First-principles data

compound	space group	system	method	result
Ta5Mn	C2/m	-	DFT-r2SCAN	calculated band gap with spin-orbit coupling 0.00 eV
La2Al17	R-3m	(01-12)-oriented surface	DFT-r2SCAN	surface energy 0.91 J/m2
K2LiI2Br	Immm	-	DFT-HSE06	calculated band gap 5.02 eV
Co4Rh5	I4/mmm	-	DFT-r2SCAN	resistivity times mean free path along worst axis 8.70 ×10⁻¹⁶ Ω m²; spin polarisation of current 19 %